First-principles data

crystal; space group; method; result
lead mercury sulfide PbHg5S6; Pm, monoclinic; PBE+D3(BJ); "cell volume 318.6 Å³; number of formula units Z 1"
AlIn4PSb4; R3m, rhombohedral; DFT (PBEsol); "cell volume (hexagonal axes) 946.9 Å³; number of formula units Z 3; volume per atom 31.56 Å³"